Computed values

Formula, Symmetry, Method, Remark, Total magnetic moment [μB per formula unit]
Ca2FeN2, C2/m, AM05, not the ground state, 1.95